Simulation summary

With hybrid DFT (HSE06), we obtain for Gd on Ge's site in amorphous GeO2 (mean over sites) (remark: this method failed its lab check; a learned potential made the glass) a (0/-) charge transition level above the VBM of 2.14 eV and a (0/-) charge transition level below the CBM of 3.09 eV.
With r²SCAN with HSE06 band edges, we obtain for the point defect Co_Mg in Mg2OSe (space group Pmmn, no. 59) (site at 0.25 0.25 0.17, multiplicity 2, Wyckoff letter a) a (+/0) charge transition level above the VBM of 0.47 eV, a (+/0) charge transition level below the CBM of 3.10 eV, a (0/-) charge transition level above the VBM of 2.13 eV and a (0/-) charge transition level below the CBM of 1.44 eV.
With r²SCAN with HSE06 band edges, we obtain for vanadium incorporated on the La sublattice in LaAgOTe (space group P4/nmm, no. 129) (remark: further charges may be stable) a (0/-) charge transition level above the VBM of 0.90 eV, a (0/-) charge transition level below the CBM of 1.49 eV, a (-/2-) charge transition level above the VBM of 2.04 eV and a (-/2-) charge transition level below the CBM of 0.36 eV.
Calculations on Cu on Zr's site in ZrO2 (space group P42/nmc) with r²SCAN with HSE06 band edges yield a (2+/+) charge transition level above the VBM of 1.30 eV, a (2+/+) charge transition level below the CBM of 4.41 eV, a (+/-) charge transition level above the VBM of 1.47 eV and a (+/-) charge transition level below the CBM of 4.23 eV.
Calculations on the point defect Li_Cd in cadmium oxyorthosilicate (space group P4/nmm, no. 129) (Wyckoff position 4d (0, 0, 0)) with hybrid DFT (HSE06) (remark: further charges may be stable) yield a (0/-) charge transition level above the VBM of 0.80 eV and a (0/-) charge transition level below the CBM of 1.72 eV.
With hybrid DFT (HSE06), we obtain for Cl on O's site in Sn3O4 (space group P21/c) (site 4e at 0.23 0.68 0.5) a (+/0) charge transition level above the VBM of 2.19 eV, a (+/0) charge transition level below the CBM of 0.32 eV, a (0/-) charge transition level above the VBM of 2.43 eV and a (0/-) charge transition level below the CBM of 0.07 eV.
Calculations on the point defect Li_Cd in AgCd2AlS4 (space group I-42m, no. 121) with hybrid DFT (HSE06) (remark: further charges may be stable) yield a (0/-) charge transition level above the VBM of 0.37 eV and a (0/-) charge transition level below the CBM of 2.10 eV.
Calculations on the point defect Va_S in Zn4SeS3 (space group R3m, no. 160) (site at 0 0 0.56, multiplicity 3, Wyckoff letter a) with r²SCAN with HSE06 band edges (remark: further charges may be stable) yield a (2+/0) charge transition level above the VBM of 1.21 eV, a (2+/0) charge transition level below the CBM of 1.51 eV, a (0/2-) charge transition level above the VBM of 2.33 eV and a (0/2-) charge transition level below the CBM of 0.38 eV.
With r²SCAN with HSE06 band edges, we obtain for Nd vacancy in NdSF (space group P4/nmm) (remark: further charges may be stable; 4f levels left out) a (+/-) charge transition level above the VBM of 1.03 eV, a (+/-) charge transition level below the CBM of 1.13 eV, a (-/2-) charge transition level above the VBM of 1.18 eV, a (-/2-) charge transition level below the CBM of 0.98 eV, a (2-/3-) charge transition level above the VBM of 1.24 eV and a (2-/3-) charge transition level below the CBM of 0.92 eV.
With r²SCAN+rVV10 with HSE06 band edges, we obtain for the point defect Va_Bi in Bi4SnS7 (space group P-3m1, no. 164) (crystallographic site 2d, x/a = 1/3, y/b = 2/3, z/c = 0.16) (remark: further charges may be stable) a (2+/+) charge transition level above the VBM of 0.31 eV, a (2+/+) charge transition level below the CBM of 0.77 eV, a (+/3-) charge transition level above the VBM of 0.41 eV and a (+/3-) charge transition level below the CBM of 0.66 eV.
Calculations on Al on Mg's site in MgCd4Se5 (space group I-4) with r²SCAN+rVV10 with HSE06 band edges yield a (+/0) charge transition level above the VBM of 1.92 eV and a (+/0) charge transition level below the CBM of 0.02 eV.
With hybrid DFT (HSE06), we obtain for the point defect Hf_i in hafnium(IV) iodide (space group C2/c, no. 15) a (+/0) charge transition level above the VBM of 2.11 eV, a (+/0) charge transition level below the CBM of 0.75 eV, a (0/-) charge transition level above the VBM of 2.54 eV and a (0/-) charge transition level below the CBM of 0.32 eV.
With DD-RSH-CAM, we obtain for the point defect Va_O in A-type yttrium(III) oxide (space group P-3m1, no. 164) (site at 0 0 0, multiplicity 1, Wyckoff letter a) (remark: further charges may be stable) a (2+/0) charge transition level above the VBM of 5.31 eV and a (2+/0) charge transition level below the CBM of 1.71 eV.
Calculations on interstitial H in Y6WO12 (space group R-3) with hybrid DFT (HSE06) yield a (+/0) charge transition level above the VBM of 3.58 eV, a (+/0) charge transition level below the CBM of 0.96 eV, a (0/-) charge transition level above the VBM of 3.74 eV and a (0/-) charge transition level below the CBM of 0.80 eV.
Calculations on the point defect F_O in Al4SiO8 (space group C2/m, no. 12) (crystallographic site 4i, (x, y, z) = (0.16, 0, 0.21)) with hybrid DFT (HSE06) yield a (+/-) charge transition level above the VBM of 5.79 eV and a (+/-) charge transition level below the CBM of 0.84 eV.
Calculations on the S_O–W_Hf complex in baddeleyite-type hafnium dioxide with hybrid DFT (HSE06) (remark: some electrons of S_O–W_Hf(-3) may be the host's own; some electrons of S_O–W_Hf(-4) may be the host's own; a level of S_O–W_Hf may be missing) yield a (3-/4-) charge transition level above the VBM of 5.52 eV and a (3-/4-) charge transition level below the CBM of 0.17 eV.
Calculations on the point defect Va_N in CaCuN (space group P4_2/mmc, no. 131) with hybrid DFT (HSE06) yield a (+/0) charge transition level above the VBM of 1.29 eV and a (+/0) charge transition level below the CBM of 0.09 eV.
Calculations on the point defect Va_In in Ag2InGaTe4 (space group I-4, no. 82) with hybrid DFT (HSE06) (remark: further charges may be stable) yield a (0/-) charge transition level above the VBM of 0.33 eV and a (0/-) charge transition level below the CBM of 0.80 eV.
With DD-RSH-CAM, we obtain for the point defect S_F in silver hexafluoroantimonate(V) (space group Ia-3, no. 206) a (+/0) charge transition level above the VBM of 2.52 eV, a (+/0) charge transition level below the CBM of 4.81 eV, a (0/-) charge transition level above the VBM of 4.54 eV and a (0/-) charge transition level below the CBM of 2.80 eV.
Calculations on the point defect Eu_In in In6WO12 (space group R-3, no. 148) with r²SCAN with HSE06 band edges yield a (+/0) charge transition level above the VBM of 1.11 eV, a (+/0) charge transition level below the CBM of 2.59 eV and a (0/-) charge transition level above the VBM of 3.54 eV.
Calculations on the As_Si–S_C complex in 4H-carborundum (space group P6_3mc, no. 186) with hybrid DFT (HSE06) yield a (3+/2+) charge transition level above the VBM of 1.36 eV, a (3+/2+) charge transition level below the CBM of 1.78 eV, a (2+/+) charge transition level above the VBM of 1.44 eV and a (2+/+) charge transition level below the CBM of 1.70 eV.
Calculations on the H_i–H_i complex in alpha-aluminium oxide with DFT (r2SCAN) yield a (2+/0) charge transition level above the VBM of 3.21 eV and a (0/2-) charge transition level above the VBM of 6.33 eV.
Calculations on interstitial In in Ba2In2O5 (space group Ima2) with hybrid DFT (HSE06) yield a (3+/+) charge transition level above the VBM of 1.76 eV and a (3+/+) charge transition level below the CBM of 0.42 eV.
With hybrid DFT (HSE06), we obtain for N on Zn's site in Mg2ZnN2 (space group I4/mmm) a (3+/+) charge transition level above the VBM of 0.38 eV and a (3+/+) charge transition level below the CBM of 0.95 eV.
Calculations on the point defect O_i in ε-silver vanadium oxide with r²SCAN with HSE06 band edges (remark: further charges may be stable) yield a (+/0) charge transition level above the VBM of 1.02 eV, a (+/0) charge transition level below the CBM of 0.87 eV, a (0/2-) charge transition level above the VBM of 1.76 eV and a (0/2-) charge transition level below the CBM of 0.13 eV.
Calculations on the point defect F_S in wurtzite-stannite copper cadmium germanium sulfide (site at 0 0.35 0.9, multiplicity 2, Wyckoff letter a) with hybrid DFT (HSE06) yield a (+/-) charge transition level above the VBM of 1.15 eV and a (+/-) charge transition level below the CBM of 0.53 eV.
With hybrid DFT (HSE06), we obtain for the P_Ge–Va_Ge complex in germanium a (0/-) charge transition level above the VBM of 0.16 eV, a (0/-) charge transition level below the CBM of 0.59 eV, a (-/2-) charge transition level above the VBM of 0.40 eV, a (-/2-) charge transition level below the CBM of 0.35 eV, a (2-/3-) charge transition level above the VBM of 0.60 eV and a (2-/3-) charge transition level below the CBM of 0.15 eV.
With hybrid DFT (HSE06), we obtain for the point defect Mn_Sc in scandium tellurate (space group P4_2/mnm, no. 136) a (+/0) charge transition level above the VBM of 1.24 eV, a (+/0) charge transition level below the CBM of 3.11 eV, a (0/-) charge transition level above the VBM of 2.20 eV, a (0/-) charge transition level below the CBM of 2.15 eV, a (-/4-) charge transition level above the VBM of 3.85 eV and a (-/4-) charge transition level below the CBM of 0.50 eV.
With hybrid DFT (HSE06), we obtain for the point defect N_O in titanite (calcium titanosilicate) (space group C2/c, no. 15) (at (0.1, 0.21, 0.62), Wyckoff 8f) (remark: further charges may be stable) a (3+/2+) charge transition level above the VBM of 1.17 eV, a (3+/2+) charge transition level below the CBM of 3.52 eV, a (2+/+) charge transition level above the VBM of 2.11 eV, a (2+/+) charge transition level below the CBM of 2.57 eV, a (+/-) charge transition level above the VBM of 2.17 eV and a (+/-) charge transition level below the CBM of 2.52 eV.
With r²SCAN+rVV10 with HSE06 band edges, we obtain for S vacancy in Bi2Se2S (space group R3m) (remark: further charges may be stable) a (2+/0) charge transition level above the VBM of 0.89 eV and a (2+/0) charge transition level below the CBM of 0.22 eV.
With r²SCAN+rVV10 with HSE06 band edges, we obtain for I on N's site in ThNI (space group P4/nmm) a (2+/+) charge transition level above the VBM of 2.96 eV and a (2+/+) charge transition level below the CBM of 0.75 eV.
With r²SCAN with HSE06 band edges, we obtain for the point defect Ca_Al in C2A (space group Fmmm, no. 69) (on the 8g position, fractional coordinates 0.32, 0, 0) (remark: further charges may be stable) a (0/-) charge transition level above the VBM of 1.31 eV and a (0/-) charge transition level below the CBM of 3.85 eV.